Computed values

r²SCAN+rVV10 predicts that Ni5Ge2Bi in #194 has an average volume per atom of 13 Å3/atom. HSE predicts that CaAg2GeS4 in #121 (-1% uniaxial strain along [001]) has an average volume per atom of 22 Å3/atom. r²SCAN gives NbPtGe in Pnma an average volume per atom of 16 Å3/atom. r²SCAN gives BaPd2SnSb (barium palladium tin antimonide) in #129 an average volume per atom of 25 Å3/atom. r²SCAN+U predicts that CuMgCoF6 (copper magnesium cobalt fluoride) in #15 has an average volume per atom of 11 Å3/atom. r²SCAN gives BiMgGa2O6 (bismuth magnesium gallium oxide) in #15 an average volume per atom of 12 Å3/atom. HSE predicts that MgIn2SiN4 in #121 (+2.4% biaxial strain in the (001) plane) has an average volume per atom of 13 Å3/atom. r²SCAN predicts that NiNbVO6 (nickel niobium vanadium oxide) in #12 has an average volume per atom of 11 Å3/atom. r²SCAN predicts that Pt3BiSbSe2 in #12 has an average volume per atom of 22 Å3/atom. r²SCAN predicts that BaGa2Sn2 in I4/mmm has an average volume per atom of 27 Å3/atom. r²SCAN+rVV10 predicts that BaSrBi in P4/nmm has an average volume per atom of 42 Å3/atom. r²SCAN gives the Sc-Co-In compound ScCo2In in #225 an average volume per atom of 15 Å3/atom.